Computed values

rVV10 predicts that CH4N2O in Pnma, #62 (pressurized to 6 GPa) has an average volume per atom of 6.6 A^3/atom.